Simulation summary

We ran MACE-MPA-0 (machine-learned potential) on GaAl3P2Bi2 (R3m) ((0001) plane strained biaxially by -1.5%) and found that its volume is 25.9 Å³ per atom.
We ran r2SCAN on LiPa2Pt3 (C2/m) and found that its reflectance (450 nm) is 48 %, its reflectance (550 nm) is 51 %, its reflectance (633 nm) is 52 % and its reflectance (650 nm) is 52 %.